First-principles data

TiGe15Te8Se8 in P1 by r²SCAN (remark: the magnetic order is undecided) -> maximum magnetic moment on an individual atom 1.45 μ_B, saturation magnetisation μ_0M_s 0.03 T, energy of the lowest non-ferromagnetic order relative to the ferromagnetic state 0.0 meV per magnetic atom
rhombohedral Ba₂YbAl₂O₆ in R3̄m by r²SCAN (remark: the magnetic order is undecided) -> maximum magnetic moment on an individual atom 0.18 μ_B, saturation magnetisation μ_0M_s 0.00 T, energy of the lowest non-ferromagnetic order relative to the ferromagnetic state 2 meV per magnetic atom
tetragonal Ti₅Te₄ in I4/m by r²SCAN -> maximum magnetic moment on an individual atom 1.19 μ_B, saturation magnetisation μ_0M_s 0.00 T, unsigned degree of spin polarisation at EF 0.00 %, energy of the lowest non-ferromagnetic order relative to the ferromagnetic state -52 meV per magnetic atom
triclinic Cu₃MoO₆ in P1̄ by r²SCAN -> maximum magnetic moment on an individual atom 0.60 μ_B, saturation magnetisation μ_0M_s 0.00 T, energy of the lowest non-ferromagnetic order relative to the ferromagnetic state -43 meV per magnetic atom
monoclinic Ni₃Co₂O₆ in C2/m by r2SCAN+U (remark: the magnetic order is undecided) -> maximum magnetic moment on an individual atom 1.67 μ_B, energy of the lowest non-ferromagnetic order relative to the ferromagnetic state -48.7 meV per magnetic atom
In2V3Cl8 in C2/m by r2SCAN+rVV10 -> maximum magnetic moment on an individual atom 2.43 μ_B, saturation magnetisation μ_0M_s 0.00 T, energy of the lowest non-ferromagnetic order relative to the ferromagnetic state -29 meV per magnetic atom
monoclinic CsRbGdLuO₄ in P2/m by r2SCAN+rVV10 -> maximum magnetic moment on an individual atom 6.86 μ_B, saturation magnetisation μ_0M_s 0.00 T, energy of the lowest non-ferromagnetic order relative to the ferromagnetic state -2 meV per magnetic atom
monoclinic Fe₅Ga₂Si in C2/m by r²SCAN -> maximum magnetic moment on an individual atom 2.77 μ_B, saturation magnetisation μ_0M_s 1.50 T, unsigned degree of spin polarisation at EF 38 %
rhombohedral Ca₂Mn₂Ni₁₅ in R3̄m by r²SCAN -> maximum magnetic moment on an individual atom 3.73 μ_B, saturation magnetisation μ_0M_s 0.79 T, unsigned degree of spin polarisation at EF 67 %, energy of the lowest non-ferromagnetic order relative to the ferromagnetic state 18 meV per magnetic atom
orthorhombic Cu₂NiTeO₆ in I2₁2₁2₁ by r2SCAN+U+rVV10 -> maximum magnetic moment on an individual atom 1.68 μ_B, saturation magnetisation μ_0M_s 0.11 T, energy of the lowest non-ferromagnetic order relative to the ferromagnetic state -10 meV per magnetic atom
orthorhombic Mo₂FeNi₃Si₃ in Pnma by r²SCAN -> maximum magnetic moment on an individual atom 2.80 μ_B, saturation magnetisation μ_0M_s 0.32 T, unsigned degree of spin polarisation at EF 32 %, energy of the lowest non-ferromagnetic order relative to the ferromagnetic state 4 meV per magnetic atom
Sc4O in Cmce by r2SCAN+rVV10 (remark: the magnetic order is undecided) -> maximum magnetic moment on an individual atom 0.23 μ_B, saturation magnetisation μ_0M_s 0.30 T, unsigned degree of spin polarisation at EF 50 %, energy of the lowest non-ferromagnetic order relative to the ferromagnetic state 3 meV per magnetic atom
monoclinic CuCdO₂ in C2/c by r2SCAN+U -> maximum magnetic moment on an individual atom 0.67 μ_B, saturation magnetisation μ_0M_s 0.00 T, energy of the lowest non-ferromagnetic order relative to the ferromagnetic state -8 meV per magnetic atom
monoclinic La₂NbO₅ in C2/m by r²SCAN -> maximum magnetic moment on an individual atom 0.30 μ_B, saturation magnetisation μ_0M_s 0.00 T, energy of the lowest non-ferromagnetic order relative to the ferromagnetic state -7 meV per magnetic atom
NdTiTe3 in C2/m by r2SCAN+rVV10 (remark: 4f moments left out; the magnetic order is undecided) -> maximum magnetic moment on an individual atom 0.85 μ_B, saturation magnetisation μ_0M_s 0.00 T, unsigned degree of spin polarisation at EF 0.00 %, energy of the lowest non-ferromagnetic order relative to the ferromagnetic state 0.0 meV per magnetic atom
monoclinic SrTi₃O₄ in P2₁ by r2SCAN+U -> maximum magnetic moment on an individual atom 0.88 μ_B, saturation magnetisation μ_0M_s 0.00 T